HSE06+BSE run on Ba3V2O8 (R-3m), at 12 GPa finished: binding energy E_bind of the lowest momentum-direct exciton = 1.754 eV, lowest dipole-allowed exciton energy = 4.047 eV, index of refraction n at a wavelength of 589 nm accounting for electron-hole attraction = 2.061